PuCdNaCl$_6$ (space group #163) was studied in r2SCAN+U, where its abs(m$_{spin}$) on Pu (SOC) equals 4.57 Bohr magnetons and its total spin magnetic moment with spin-orbit coupling equals 4.86 μB per formula unit.